Simulation summary

When Ruddlesden-Popper Ba2SnO4 (I4/mmm) is calculated with rigid-ion Morse (force field), the unit cell volume (14 atoms) is 229.1 Å³.
When tetragonal Al9 Pt2 Sr1 (I41/amd) is calculated with r²SCAN, the unit cell volume is 829.0 Å³ and the number of formula units Z is 4.
We ran revPBE on hexagonal ordered Ta0.5Nb0.5C (P-6m2) and found that its unit cell volume is 53.21 Å³, its number of atoms in the cell is 4 and its volume per atom is 13.30 Å³.
When orthorhombic C3 Hf4 O1 (Cmmm) is calculated with r²SCAN, the unit cell volume (16 atoms) is 196.6 Å³ and the volume per atom is 12.29 Å³.